PbZnSiS4 (R3m) was studied in DFT (LDA), where its conventional cell volume (hexagonal axes, Z = 3) equals 451.4 Å³.
CuCr2O6(OH)2 (P21/c, No. 14) was studied in r²SCAN+U+rVV10, where its conventional cell volume equals 306.8 Å³ and its number of atoms in the cell equals 26.